Computed values

Formula; Symmetry; Method; Result
Br9Cs3Ho2; R-3c; r2SCAN+rVV10; "electron density of states mass 3.8 m_e; effective density of conduction states at 300 K 1.9e+20 per cm³; distance to the next conduction band 0.00 eV; hole mass 2.0 m_e; hole density of states mass 1.7 m_e; effective density of valence states at 300 K 5.5e+19 per cm³"
Hf2La2O5Se2; I4/mmm; r2SCAN meta-GGA; "electron density of states mass 1.1 m_e; effective density of conduction states at 300 K 3.1e+19 per cm³; distance to the next conduction band 0.44 eV; hole mass 0.70 m_e; hole density of states mass 2.3 m_e; effective density of valence states at 300 K 9e+19 per cm³"
Ba2MnO6Zr; Fm-3m; r2SCAN+U; "electron density of states mass 8.2 m_e; effective density of conduction states at 300 K 5.9e+20 per cm³; distance to the next conduction band of its spin 0.00 eV; hole mass 2.1 m_e; hole density of states mass 6.9 m_e; effective density of valence states at 300 K 4.6e+20 per cm³"
Na4Ni3O10Sb2; C2/m; r2SCAN+U; "electron density of states mass 0.42 m_e; effective density of conduction states at 300 K 6.8e+18 per cm³; distance to the next conduction band of its spin 1.32 eV; hole density of states mass 16 m_e; effective density of valence states at 300 K 1.7e+21 per cm³; distance to the next valence band of its spin 0.09 eV"
C24H32CuN8O4S2; P-1; r2SCAN+rVV10; "electron density of states mass 9.6 m_e; effective density of conduction states at 300 K 7.5e+20 per cm³; distance to the next conduction band of its spin 1.33 eV; distance to the conduction bottom of the other spin 1.34 eV; hole mass 11 m_e; hole density of states mass 6.9 m_e"
CsRbSSeSiTe; C2/m; r2SCAN+rVV10; "electron density of states mass 1.3 m_e; effective density of conduction states at 300 K 3.5e+19 per cm³; distance to the next conduction band 0.40 eV; hole mass 1.4 m_e; hole density of states mass 1.4 m_e; effective density of valence states at 300 K 4e+19 per cm³"
Br6IrLiNa2; R3; r2SCAN+rVV10; "electron density of states mass 9.0 m_e; effective density of conduction states at 300 K 6.8e+20 per cm³; distance to the next conduction band 0.04 eV; hole mass 3.8 m_e; hole density of states mass 12 m_e; effective density of valence states at 300 K 1e+21 per cm³"
Na3Li2AgCl6; C2/m; r2SCAN meta-GGA; "electron density of states mass 0.46 m_e; effective density of conduction states at 300 K 7.8e+18 per cm³; distance to the next conduction band 1.92 eV; hole mass 4.8 m_e; hole density of states mass 6.3 m_e; effective density of valence states at 300 K 3.9e+20 per cm³"
Br8Co2RbSc; C2/m; r2SCAN+U+rVV10; "electron density of states mass 9.1 m_e; effective density of conduction states at 300 K 6.9e+20 per cm³; distance to the next conduction band of its spin 0.06 eV; hole mass 5.2 m_e; hole density of states mass 5.7 m_e; effective density of valence states at 300 K 3.4e+20 per cm³"
PmZnSbO; P4/nmm; r2SCAN meta-GGA; "electron density of states mass 0.32 m_e; effective density of conduction states at 300 K 4.5e+18 per cm³; distance to the next conduction band 0.91 eV; hole mass 0.34 m_e; hole density of states mass 2.6 m_e; effective density of valence states at 300 K 1.1e+20 per cm³"
AuCl8Ga2; C2/m; r2SCAN+rVV10; "electron density of states mass 17 m_e; effective density of conduction states at 300 K 1.8e+21 per cm³; distance to the next conduction band of its spin 2.46 eV; hole mass 31 m_e; hole density of states mass 13 m_e; effective density of valence states at 300 K 1.1e+21 per cm³"
C32H34N4O10; P-1; r2SCAN+rVV10; "electron density of states mass 7.7 m_e; effective density of conduction states at 300 K 5.4e+20 per cm³; distance to the next conduction band 1.28 eV; hole mass 22 m_e; hole density of states mass 13 m_e; effective density of valence states at 300 K 1.1e+21 per cm³"
CaCl6MnNa2; R3; r2SCAN+U+rVV10; "electron density of states mass 16 m_e; effective density of conduction states at 300 K 1.6e+21 per cm³; distance to the next conduction band of its spin 0.00 eV; distance to the conduction bottom of the other spin 0.13 eV; hole mass 6.9 m_e; hole density of states mass 7.4 m_e"
Ba2F2Se3V; Pnma; r2SCAN meta-GGA; "electron density of states mass 11 m_e; effective density of conduction states at 300 K 9.1e+20 per cm³; distance to the next conduction band of its spin 0.00 eV; distance to the conduction bottom of the other spin 0.76 eV; hole mass 17 m_e; hole density of states mass 8.3 m_e"
C8H16HgMnN12S8; I-4; r2SCAN+rVV10; "electron density of states mass 5.7 m_e; effective density of conduction states at 300 K 3.4e+20 per cm³; distance to the next conduction band of its spin 0.41 eV; distance to the conduction bottom of the other spin 0.01 eV; hole mass 37 m_e; hole density of states mass 7.5 m_e"
MgScSe4Y; Imma; r2SCAN+rVV10; "electron density of states mass 0.48 m_e; effective density of conduction states at 300 K 8.5e+18 per cm³; distance to the next conduction band 0.28 eV; hole mass 0.91 m_e; hole density of states mass 1.4 m_e; effective density of valence states at 300 K 4e+19 per cm³"
O4SrY2; Pnma; r2SCAN meta-GGA; "electron density of states mass 0.86 m_e; effective density of conduction states at 300 K 2e+19 per cm³; distance to the next conduction band 0.34 eV; hole mass 3.0 m_e; hole density of states mass 2.9 m_e; effective density of valence states at 300 K 1.2e+20 per cm³"
C5H12GaN; P2_1/c; r2SCAN+rVV10; "electron density of states mass 3.3 m_e; effective density of conduction states at 300 K 1.5e+20 per cm³; distance to the next conduction band 0.00 eV; hole mass 1.8 m_e; hole density of states mass 2.1 m_e; effective density of valence states at 300 K 7.5e+19 per cm³"
C14H18N2O5; P-1; r2SCAN+rVV10; "electron density of states mass 4.0 m_e; effective density of conduction states at 300 K 2e+20 per cm³; distance to the next conduction band 0.08 eV; hole mass 27 m_e; hole density of states mass 14 m_e; effective density of valence states at 300 K 1.4e+21 per cm³"
Li2O2; Pnma; r2SCAN meta-GGA; "electron density of states mass 7.7 m_e; effective density of conduction states at 300 K 5.4e+20 per cm³; distance to the next conduction band 0.00 eV; hole mass 2.3 m_e; hole density of states mass 3.2 m_e; effective density of valence states at 300 K 1.4e+20 per cm³"
Cs2Pu3O8(TeO3)2; P-1; r2SCAN meta-GGA; "electron density of states mass 11 m_e; effective density of conduction states at 300 K 9.8e+20 per cm³; distance to the next conduction band of its spin 0.12 eV; distance to the conduction bottom of the other spin 0.06 eV; hole mass 6.5 m_e; hole density of states mass 6.3 m_e"
CaSe2Sr; P4/mmm; r2SCAN+rVV10; "electron density of states mass 0.99 m_e; effective density of conduction states at 300 K 2.5e+19 per cm³; distance to the next conduction band 0.00 eV; hole mass 0.78 m_e; hole density of states mass 1.6 m_e; effective density of valence states at 300 K 4.9e+19 per cm³"
Ba2O6SrW; R-3; r2SCAN meta-GGA; "electron density of states mass 2.1 m_e; effective density of conduction states at 300 K 7.6e+19 per cm³; distance to the next conduction band 0.78 eV; hole mass 4.8 m_e; hole density of states mass 18 m_e; effective density of valence states at 300 K 1.9e+21 per cm³"
Al3O7PmSr; Cmm2; r2SCAN meta-GGA; "electron density of states mass 0.48 m_e; effective density of conduction states at 300 K 8.4e+18 per cm³; distance to the next conduction band 0.78 eV; hole mass 5.6 m_e; hole density of states mass 7.0 m_e; effective density of valence states at 300 K 4.6e+20 per cm³"